DFT results

According to r2SCAN, Y6Pd2Au (No. 71) has a plasma frequency of 1.30 eV, a vF,rms of 1.35 ×10⁵ m/s, a product of resistivity and mean free path of 43.0 ×10⁻¹⁶ Ω m², a lowest plasma frequency ωp of 1.22 eV, a maximum Drude plasma frequency of 1.34 eV and a ρλ along the most favorable axis of 40.5 ×10⁻¹⁶ Ω m².

According to r2SCAN, Mg2Ir5AlB2 (No. 127) has a plasma frequency of 4.63 eV, a vF,rms of 6.35 ×10⁵ m/s, a product of resistivity and mean free path of 15.8 ×10⁻¹⁶ Ω m², a lowest plasma frequency ωp of 3.67 eV, a maximum Drude plasma frequency of 6.11 eV and a ρλ along the most favorable axis of 9.49 ×10⁻¹⁶ Ω m².

According to r2SCAN, Ca3Cu8Zn (R3m) has a plasma frequency of 3.73 eV, a vF,rms of 4.30 ×10⁵ m/s, a product of resistivity and mean free path of 17.1 ×10⁻¹⁶ Ω m², a lowest plasma frequency ωp of 3.25 eV, a maximum Drude plasma frequency of 4.55 eV and a ρλ along the most favorable axis of 12.6 ×10⁻¹⁶ Ω m².

At the r2SCAN+rVV10 level, La2SnP (No. 63) shows a plasma frequency of 2.26 eV, a vF,rms of 3.57 ×10⁵ m/s, a product of resistivity and mean free path of 37.3 ×10⁻¹⁶ Ω m², a lowest plasma frequency ωp of 1.72 eV, a maximum Drude plasma frequency of 2.87 eV and a ρλ along the most favorable axis of 22.1 ×10⁻¹⁶ Ω m².

At the r2SCAN level, Ti2Cu (No. 139) shows a plasma frequency of 3.50 eV, a vF,rms of 3.95 ×10⁵ m/s, a product of resistivity and mean free path of 17.1 ×10⁻¹⁶ Ω m², a lowest plasma frequency ωp of 3.13 eV, a maximum Drude plasma frequency of 3.67 eV and a ρλ along the most favorable axis of 15.2 ×10⁻¹⁶ Ω m².

According to r2SCAN, YRh5SnP2 (No. 123) has a plasma frequency of 1.99 eV, a vF,rms of 2.95 ×10⁵ m/s, a product of resistivity and mean free path of 41.1 ×10⁻¹⁶ Ω m², a lowest plasma frequency ωp of 1.11 eV, a maximum Drude plasma frequency of 2.31 eV and a ρλ along the most favorable axis of 31.2 ×10⁻¹⁶ Ω m².

At the r2SCAN level, HfZrNb14 (No. 65) shows a plasma frequency of 6.18 eV, a vF,rms of 4.40 ×10⁵ m/s, a product of resistivity and mean free path of 6.25 ×10⁻¹⁶ Ω m², a lowest plasma frequency ωp of 5.47 eV, a maximum Drude plasma frequency of 7.14 eV and a ρλ along the most favorable axis of 4.62 ×10⁻¹⁶ Ω m².

At the r2SCAN+rVV10 level, TaNi2TeSe2 (No. 11) shows a plasma frequency of 1.78 eV, a vF,rms of 2.53 ×10⁵ m/s, a product of resistivity and mean free path of 42.4 ×10⁻¹⁶ Ω m², a lowest plasma frequency ωp of 1.01 eV, a maximum Drude plasma frequency of 2.55 eV and a ρλ along the most favorable axis of 21.1 ×10⁻¹⁶ Ω m².

According to r2SCAN, TaFe2Ru (No. 99) has a plasma frequency of 2.67 eV, a vF,rms of 3.97 ×10⁵ m/s, a product of resistivity and mean free path of 29.8 ×10⁻¹⁶ Ω m², a lowest plasma frequency ωp of 2.55 eV, a maximum Drude plasma frequency of 2.72 eV and a ρλ along the most favorable axis of 28.1 ×10⁻¹⁶ Ω m².

According to r2SCAN, MgAg8Au2 (C2/m) has a plasma frequency of 7.37 eV, a vF,rms of 11.7 ×10⁵ m/s, a product of resistivity and mean free path of 11.1 ×10⁻¹⁶ Ω m², a lowest plasma frequency ωp of 7.26 eV, a maximum Drude plasma frequency of 7.51 eV and a ρλ along the most favorable axis of 10.8 ×10⁻¹⁶ Ω m².

At the r2SCAN+rVV10 level, La8GaBi5 (No. 82) shows a plasma frequency of 1.34 eV, a vF,rms of 1.80 ×10⁵ m/s, a product of resistivity and mean free path of 54.6 ×10⁻¹⁶ Ω m², a lowest plasma frequency ωp of 1.17 eV, a maximum Drude plasma frequency of 1.41 eV and a ρλ along the most favorable axis of 49.3 ×10⁻¹⁶ Ω m².

At the r2SCAN level, Ba2Pt6ZnAs (No. 12) shows a plasma frequency of 3.05 eV, a vF,rms of 4.55 ×10⁵ m/s, a product of resistivity and mean free path of 27.1 ×10⁻¹⁶ Ω m², a lowest plasma frequency ωp of 1.85 eV, a maximum Drude plasma frequency of 3.59 eV and a ρλ along the most favorable axis of 20.8 ×10⁻¹⁶ Ω m².

According to r2SCAN, Ru2GaSn (No. 225) has a plasma frequency of 6.27 eV, a vF,rms of 8.87 ×10⁵ m/s and a product of resistivity and mean free path of 11.3 ×10⁻¹⁶ Ω m².

According to r2SCAN, PdPt14Sb (Cmmm) has a plasma frequency of 6.48 eV, a vF,rms of 4.91 ×10⁵ m/s, a product of resistivity and mean free path of 6.30 ×10⁻¹⁶ Ω m², a lowest plasma frequency ωp of 5.79 eV, a maximum Drude plasma frequency of 6.83 eV and a ρλ along the most favorable axis of 5.77 ×10⁻¹⁶ Ω m².

At the r2SCAN level, SrRuIr2Ga4 (No. 166) shows a plasma frequency of 3.67 eV, a vF,rms of 4.94 ×10⁵ m/s, a product of resistivity and mean free path of 21.7 ×10⁻¹⁶ Ω m², a lowest plasma frequency ωp of 1.31 eV, a maximum Drude plasma frequency of 4.40 eV and a ρλ along the most favorable axis of 16.1 ×10⁻¹⁶ Ω m².

At the r2SCAN level, YMgIn (No. 189) shows a plasma frequency of 1.69 eV, a vF,rms of 4.69 ×10⁵ m/s, a product of resistivity and mean free path of 84.2 ×10⁻¹⁶ Ω m², a lowest plasma frequency ωp of 1.30 eV, a maximum Drude plasma frequency of 2.28 eV and a ρλ along the most favorable axis of 48.3 ×10⁻¹⁶ Ω m².